DFT results

| Formula | Symmetry | Method | Remark | Magnetic moment [μB/formula unit] |
|---|---|---|---|---|
| Np₂Rh₂In | #127 | DFT-LDA | other calculations of this phase find no net moment | 6.63 |
| MgCu₃Ni₄O₈ | #166 | PBE+U | another spin order may be lower | 4.99 |
| BaSi₃ | #139 | r2SCAN meta-GGA | - | 0.00 |
| CrTe₅ | #63 | PBEsol+SOC | another spin order may be lower | 2.08 |
| Ti₂Nb₂CoAl₇ | #44 | r2SCAN meta-GGA | another spin order may be lower | 1.55 |
| ScAgSn | #46 | r2SCAN+rVV10 | - | 0.00 |
| Sb(BF₄)F₄ | #63 | rev-vdW-DF2 | - | 0.00 |
| Zn₃AlSb₃ | #137 | r2SCAN+rVV10 | - | 0.00 |